## tetragonal Ba₃GaO₄F (I4/mcm)
HSE06+BSE results
binding energy of the lowest zero-momentum exciton: 0.581 eV
n(589 nm) with excitonic effects: 1.994

## triclinic Cs₂RbIF₆ (P1̄)
r2SCAN results
Rb quadrupolar coupling constant CQ (absolute value): 31.6 MHz
highest Rb NQR frequency: 16.4 MHz
Vzz at the I nucleus: -215 ×10²¹ V/m²
η of the EFG at I: 0.00
I quadrupolar coupling constant CQ (absolute value): 3570 MHz
highest I NQR frequency: 1071 MHz

## tetragonal NbCrN(101) slab (P4/nmm), film 8.3 angstroms in thickness
HSE06 results
E_vac − EF: 4.2 eV

## monoclinic NaOsBr₅ (C2/c)
r²SCAN+rVV10 results
computed Eg: 0.3 eV